First-principles data

r2SCAN and r2SCAN+rVV10 predicts that MgIn2Te2Se2 in C2, No. 5 (remark: signs depend on the cell's orientation) has a r12 (ionic) of 1.67 pm/V, a r61 (ionic) of 0.02 pm/V, a r43 (ionic) of -1.06 pm/V, a r32 (ionic) of -0.55 pm/V, a r41 (ionic) of 0.33 pm/V and a r52 (ionic) of 0.17 pm/V.

r2SCAN gives SbO(AsO4) in P212121, No. 19 (remark: signs depend on the cell's orientation) a r63 (ionic) of -0.40 pm/V, a r52 (ionic) of 0.34 pm/V and a r41 (ionic) of 0.18 pm/V.

r2SCAN predicts that ZnBe3O4 in I-42m, No. 121 (remark: signs depend on the cell's orientation) has a r41 (ionic) of -0.82 pm/V and a r63 (ionic) of -0.78 pm/V.

r2SCAN and r2SCAN+rVV10 gives MgInAlSe4 in I-4, No. 82 (remark: signs depend on the cell's orientation) a r41 (ionic) of -0.94 pm/V, a r63 (ionic) of -0.11 pm/V, a r51 (ionic) of -0.08 pm/V and a r13 (ionic) of 0.21 pm/V.

r2SCAN and r2SCAN+rVV10 predicts that 3R-WSe2 (remark: signs depend on the cell's orientation) has a r33 (ionic) of 0.06 pm/V, a r22 (ionic) of 0.09 pm/V, a r51 (ionic) of 0.01 pm/V and a r13 (ionic) of 0.01 pm/V.

r2SCAN predicts that VRuAs in F-43m, No. 216 (remark: signs depend on the cell's orientation) has a r41 (ionic) of -0.96 pm/V.

r2SCAN and r2SCAN+rVV10 gives MgBeTe2 in I-42d, No. 122 (remark: signs depend on the cell's orientation) a r63 (ionic) of 0.52 pm/V and a r41 (ionic) of 0.69 pm/V.